DFT results

When Mn2S3 (#163) is calculated with r2SCAN, the field gradient Vzz (S) is -4.01 ×10²¹ V/m², the field gradient's asymmetry (S) is 0.79, the quadrupole coupling size (S) is 6.73 MHz and the highest NQR line (S) is 3.70 MHz.

We ran r2SCAN on NiPdPtTi (#119) and found that its field gradient Vzz (Ti) is -0.62 ×10²¹ V/m², its field gradient's asymmetry (Ti) is 0.00, its quadrupole coupling size (Ti) is 3.72 MHz, its highest NQR line (Ti) is 0.797 MHz and its field gradient's asymmetry (Ni) is 0.00.

When Li4NpO5 (#87) is calculated with r2SCAN+U, the field gradient Vzz (Li) is -0.064 ×10²¹ V/m², the field gradient's asymmetry (Li) is 0.66, the quadrupole coupling size (Li) is 0.062 MHz and the highest NQR line (Li) is 0.033 MHz.

When Al9Sc2Zn (#123) is calculated with r2SCAN, the field gradient Vzz (Zn) is 1.91 ×10²¹ V/m², the field gradient's asymmetry (Zn) is 0.00, the quadrupole coupling size (Zn) is 5.62 MHz and the highest NQR line (Zn) is 1.69 MHz.

We ran r2SCAN+rVV10 on RbAgZrSe3 (P21/m) and found that its field gradient Vzz (Rb) is -2.43 ×10²¹ V/m², its field gradient's asymmetry (Rb) is 0.59, its quadrupole coupling size (Rb) is 7.85 MHz, its highest NQR line (Rb) is 4.15 MHz, its field gradient Vzz (Ag) is 0.89 ×10²¹ V/m² and its field gradient's asymmetry (Ag) is 0.90.

We ran r2SCAN+U+rVV10 on I4MoOTl (#5) and found that its field gradient Vzz (O) is -0.94 ×10²¹ V/m², its field gradient's asymmetry (O) is 0.38, its quadrupole coupling size (O) is 0.582 MHz and its highest NQR line (O) is 0.170 MHz.

When Al4Ni13O28Sb2Si2 (#12) is calculated with r2SCAN+U, the field gradient Vzz (Al) is 1.89 ×10²¹ V/m², the field gradient's asymmetry (Al) is 0.10, the quadrupole coupling size (Al) is 6.68 MHz, the highest NQR line (Al) is 2.00 MHz, the field gradient Vzz (Sb) is -6.39 ×10²¹ V/m² and the field gradient's asymmetry (Sb) is 0.87.

We ran r2SCAN+U on MnO6PaTi (#15) and found that its field gradient Vzz (Mn) is -2.34 ×10²¹ V/m², its field gradient's asymmetry (Mn) is 0.93, its quadrupole coupling size (Mn) is 18.6 MHz, its highest NQR line (Mn) is 4.99 MHz, its field gradient Vzz (Ti) is 5.52 ×10²¹ V/m² and its field gradient's asymmetry (Ti) is 0.37.

We ran r2SCAN on TiVCAs (P-6m2) and found that its field gradient Vzz (Ti) is 0.74 ×10²¹ V/m², its field gradient's asymmetry (Ti) is 0.00, its quadrupole coupling size (Ti) is 4.44 MHz, its highest NQR line (Ti) is 0.952 MHz, its field gradient Vzz (V) is -0.44 ×10²¹ V/m² and its field gradient's asymmetry (V) is 0.00.

We ran r2SCAN on B7FeTa3 (#63) and found that its field gradient Vzz (Fe) is -1.83 ×10²¹ V/m² and its field gradient's asymmetry (Fe) is 0.32.

We ran r2SCAN on AgGaSSe (#9) and found that its field gradient Vzz (Se) is -19.4 ×10²¹ V/m², its field gradient's asymmetry (Se) is 0.77, its field gradient Vzz (S) is -7.98 ×10²¹ V/m², its field gradient's asymmetry (S) is 0.89, its quadrupole coupling size (S) is 13.4 MHz and its highest NQR line (S) is 7.52 MHz.

When InPd2Zn (#123) is calculated with r2SCAN, the field gradient Vzz (Pd) is 2.75 ×10²¹ V/m², the field gradient's asymmetry (Pd) is 0.81, the quadrupole coupling size (Pd) is 44.0 MHz, the highest NQR line (Pd) is 12.0 MHz, the field gradient Vzz (Zn) is -1.01 ×10²¹ V/m² and the field gradient's asymmetry (Zn) is 0.00.

We ran r2SCAN+rVV10 on C16H28MnN10O10 (P-1) and found that its field gradient Vzz (Mn) is -2.10 ×10²¹ V/m², its field gradient's asymmetry (Mn) is 0.93, its quadrupole coupling size (Mn) is 16.8 MHz and its highest NQR line (Mn) is 4.49 MHz.

We ran r2SCAN+rVV10 on C8H14AgNO5S (#2) and found that its field gradient Vzz (Ag) is -16.9 ×10²¹ V/m², its field gradient's asymmetry (Ag) is 0.38, its field gradient Vzz (N) is -4.92 ×10²¹ V/m², its field gradient's asymmetry (N) is 0.82, its quadrupole coupling size (N) is 2.43 MHz and its highest NQR line (N) is 2.32 MHz.

When AlPaTc2 (#123) is calculated with r2SCAN, the field gradient Vzz (Tc) is -11.0 ×10²¹ V/m², the field gradient's asymmetry (Tc) is 0.14, the quadrupole coupling size (Tc) is 34.4 MHz, the highest NQR line (Tc) is 5.73 MHz, the field gradient Vzz (Al) is 1.02 ×10²¹ V/m² and the field gradient's asymmetry (Al) is 0.00.

When Ag2SnCl4 (I41/amd) is calculated with r2SCAN+rVV10, the field gradient Vzz (Ag) is -4.47 ×10²¹ V/m², the field gradient's asymmetry (Ag) is 0.99, the field gradient Vzz (Sn) is 9.33 ×10²¹ V/m², the field gradient's asymmetry (Sn) is 0.00, the field gradient Vzz (Cl) is 2.92 ×10²¹ V/m² and the field gradient's asymmetry (Cl) is 0.94.